Rb2NaLi3H6 (C2)
functional: DFT-r2SCAN
average bond length from Na to its 5 closest atoms: 2.222 Å
average bond length from Li to its 5 closest atoms: 2.066 Å